TlCa2Sr (I-4), temperature: 300
functional: PET-OMAD, anharmonic (SCPH), at 300 K (on a structure that the potential relaxed and DFT didn't)
equilibrium volume at room temperature (SCPH, MLIP): 37.41 Å3/atom
vibrational entropy at room temperature from SCPH with a machine-learning potential: 191.2 J/(mol K)

RbAsTe2 (R-3m), temperature: 300
functional: PET-OMAD, anharmonic (SCPH), at 300 K (on a structure that the potential relaxed and DFT didn't)
equilibrium volume at room temperature (SCPH, MLIP): 33.69 Å3/atom
vibrational entropy at room temperature from SCPH with a machine-learning potential: 196.4 J/(mol K)